* C3H7NNiO7 (P212121, no. 19): r2SCAN+U+rVV10 energy above the convex hull 217 meV atom⁻¹, density 2.05 g/cc